{"compound": "titanium (Ti)", "space_group": "P6/mmm, no. 191", "system": "at 3 GPa", "method": "PET-OMAD-S (machine-learned potential)", "entropy at 298.15 K [J/(mol K)]": 29.11, "lab value": "Ti (P63/mmc) at ambient pressure: standard entropy 30.72 J/(mol K) (298 K)"}